Simulation summary

With r2SCAN with HSE06 band edges, we obtain for a carbon dopant on an oxygen site in delta-tungsten trioxide (Wyckoff site 2i, x = 0.22, y = 0.03, z = 1.01) (remark: further charges may be stable) a transition level above valence band (+1/0) of 2.96 eV and a transition level below conduction band (+1/0) of 0.01 eV.
Calculations on Sb on Se's site in AsSe2 (C2) (site 4c at 0.03 0.28 0.93) with HSE yield a transition level above valence band (+1/0) of 0.57 eV, a transition level below conduction band (+1/0) of 1.20 eV, a transition level above valence band (0/-1) of 0.79 eV and a transition level below conduction band (0/-1) of 0.98 eV.
With HSE, we obtain for a fluorine–magnesium defect pair (F_O–Mg_Si) in alpha-quartz silica (P3221, No. 154) (remark: F_O–Mg_Si(-3) may not be converged; at or just beyond a band edge in HSE06) a transition level above valence band (-1/-3) of 7.81 eV and a transition level below conduction band (-1/-3) of -0.02 eV.
With r2SCAN with HSE06 band edges, we obtain for Ho on Cd's site in rock-salt CdS (Fm-3m) (remark: Its formation energy is below zero at every Fermi level, so either the crystal takes up this defect in bulk, or a competing phase that would limit it isn't listed; 4f levels left out) a transition level above valence band (+1/0) of 1.23 eV and a transition level below conduction band (+1/0) of 0.00 eV.
With r2SCAN with HSE06 band edges, we obtain for K on Ba's site in Ba2SrWO6 (R-3) a transition level above valence band (0/-1) of 1.17 eV and a transition level below conduction band (0/-1) of 3.27 eV.
With r2SCAN with HSE06 band edges, we obtain for an interstitial hydrogen atom in Zr3O3N2 (Cmcm, No. 63) (remark: further charges may be stable) a transition level above valence band (+1/-1) of 2.80 eV and a transition level below conduction band (+1/-1) of 1.28 eV.
Calculations on interstitial chlorine in orthorhombic CsAgCl2 with HSE (remark: further charges may be stable) yield a transition level above valence band (0/-1) of 1.03 eV and a transition level below conduction band (0/-1) of 2.76 eV.
With HSE, we obtain for O on Te's site in InSiTe3 (P-31m) a transition level above valence band (+2/0) of 0.25 eV and a transition level below conduction band (+2/0) of 0.70 eV.
Calculations on interstitial S in BiCuS2 (Pnma) with HSE (remark: further charges may be stable) yield a transition level above valence band (0/-2) of 1.27 eV and a transition level below conduction band (0/-2) of 0.03 eV.
Calculations on an indium–hydrogen defect pair (In_Ga–H_i) in zinc-blende gallium arsenide (F-43m, No. 216) with r²SCAN yield a transition level above valence band (+1/-1) of 0.66 eV.
Calculations on a strontium dopant on a silver site in CaAg2SiSe4 (I222, No. 23) with HSE (remark: further charges may be stable) yield a transition level above valence band (+1/0) of 0.79 eV and a transition level below conduction band (+1/0) of 0.01 eV.
Calculations on O vacancy in Cd2OSe (I-42d) with HSE (remark: further charges may be stable) yield a transition level above valence band (+2/+1) of 0.80 eV, a transition level below conduction band (+2/+1) of 0.03 eV, a transition level above valence band (+1/0) of 0.84 eV and a transition level below conduction band (+1/0) of 0.00 eV.
With r2SCAN+rVV10 with HSE06 band edges, we obtain for F on Se's site in orthorhombic SiSe2 (Ibam) a transition level above valence band (+1/0) of 1.14 eV, a transition level below conduction band (+1/0) of 1.48 eV, a transition level above valence band (0/-1) of 1.81 eV and a transition level below conduction band (0/-1) of 0.81 eV.
Calculations on Se on As's site in Sr4SbAsO (I4mm) with HSE yield a transition level above valence band (+1/0) of 1.73 eV and a transition level below conduction band (+1/0) of 0.01 eV.
Calculations on Si on Al's site in Ag2Al2Te3Se (C2) with DD-RSH-CAM (remark: further charges may be stable) yield a transition level above valence band (+1/-1) of 1.79 eV and a transition level below conduction band (+1/-1) of 0.68 eV.
Calculations on carbon on the oxygen site in aluminum tetraoxycarbide (Cmc21, No. 36) (Wyckoff position 4a (0, 0.2, 0.84)) with HSE yield a transition level above valence band (-1/-2) of 4.47 eV and a transition level below conduction band (-1/-2) of 0.71 eV.
With r2SCAN with HSE06 band edges, we obtain for a vacant selenium site in AgZn2GaSe4 (Pm, No. 6) (Wyckoff position 1a (0.14, 0, 0.34)) (remark: further charges may be stable) a transition level above valence band (+2/0) of 0.15 eV and a transition level below conduction band (+2/0) of 0.41 eV.
Calculations on a vacant gallium site in Ga2TeS2 (Cc, No. 9) (Wyckoff position 4a (0, 0.07, 0)) with r2SCAN+rVV10 with HSE06 band edges (remark: further charges may be stable) yield a transition level above valence band (-2/-3) of 1.93 eV and a transition level below conduction band (-2/-3) of 0.60 eV.
Calculations on an interstitial ruthenium atom in zinc-blende indium arsenide with r2SCAN+rVV10 with HSE06 band edges (remark: further charges may be stable) yield a transition level above valence band (+2/+1) of 0.04 eV and a transition level below conduction band (+2/+1) of 0.38 eV.
Calculations on a magnesium–vacancy defect pair (Mg_B–Va_B) in hexagonal boron nitride with PBE0 (remark: Mg_B–v_B(-1) has rearranged away from the named sites; Mg_B–v_B(-2) may not be converged; Mg_B–v_B can rearrange into a lower defect) yield a transition level above valence band (-1/-2) of 3.29 eV.
With r2SCAN+rVV10 with HSE06 band edges, we obtain for a nitrogen dopant on a selenium site in Zn3TeSe2 (Cc, No. 9) (Wyckoff position 4a (0.39, 0.25, 0.63)) a transition level above valence band (0/-1) of 0.06 eV and a transition level below conduction band (0/-1) of 2.21 eV.
With DD-RSH-CAM, we obtain for As on Ge's site in KGeH3 (P21/m) a transition level above valence band (+1/-1) of 2.76 eV and a transition level below conduction band (+1/-1) of 1.36 eV.
Calculations on N on O's site in Ca4Al6O13 (I-43m) (site 24g at 0.14 0.14 0.41) with r2SCAN with HSE06 band edges yield a transition level above valence band (0/-1) of 3.43 eV and a transition level below conduction band (0/-1) of 2.13 eV.
With HSE, we obtain for a carbon dopant on an oxygen site in cotunnite hafnium oxide (crystallographic site 4c, frac. coords. [0.48, 0.25, 0.84]) (remark: further charges may be stable) a transition level above valence band (+4/+2) of 2.04 eV, a transition level below conduction band (+4/+2) of 2.94 eV, a transition level above valence band (+2/0) of 2.99 eV, a transition level below conduction band (+2/0) of 1.99 eV, a transition level above valence band (0/-1) of 3.03 eV and a transition level below conduction band (0/-1) of 1.95 eV.